Computed values

Ga2MgS3Se in P1 was studied in r2SCAN, where its volume of the conventional unit cell (7 atoms) equals 161.5 Å³ and its volume per atom equals 23.07 Å³. Within MS-PBEl, Au2BaGaMg in I-4m2 is found to have a unit-cell volume (Z = 2) of 240.7 Å³ and a volume per atom of 24.07 Å³. GaNTiV in P63mc was studied in r2SCAN, where its unit cell volume (8 atoms) equals 98.32 Å³ and its volume per atom equals 12.29 Å³. KLa2Cl7 in Cmmm was studied in r2SCAN+rVV10, where its conventional cell volume (Z = 2) equals 675.6 Å³.